At the HSE06 level, Ti3NiPd2Ge3 in #38 shows a unit cell volume (18 atoms) of 266.7 Å³.

According to r²SCAN, La4Sc4SeS in C2/m has a unit cell volume (20 atoms) of 561.3 Å³ and a volume per atom of 28.07 Å³.

At the r²SCAN level, ZrTaMo in #74 shows a unit cell volume of 230.3 Å³ and a number of atoms in the cell of 12.

At the HSE06 level, Sr4CaZn in #123 shows a unit cell volume of 273.8 Å³ and a number of atoms in the cell of 6.

According to r²SCAN, In2Ge5 in R-3m has a unit cell volume (hexagonal axes) of 457.4 Å³, a number of formula units Z of 3 and a volume per atom of 21.78 Å³.

According to r2SCAN+rVV10, B8O11Cl2 in Cmc21 has a unit cell volume (84 atoms) of 741.7 Å³.

At the LDA level, ordered Hf1.5ZrTi0.5Sn in #69 shows a unit cell volume (32 atoms) of 641.0 Å³.

At the PBE+D3(BJ) level, CaBe2As2 in P-3m1 shows a unit cell volume (Z = 1) of 85.18 Å³.